Simulation summary

Compound, Functional, Remark, Index of refraction (n) for 1550 nm light
"amorphous phosphorus-selenium-sulfur (13 at.% P, 24 at.% Se and 63 at.% S)", r2SCAN with HSE06's shift, a learned potential made the glass, 2.238
amorphous Si14As9Te71S6, r2SCAN with HSE06's shift, a learned potential made the glass, 3.998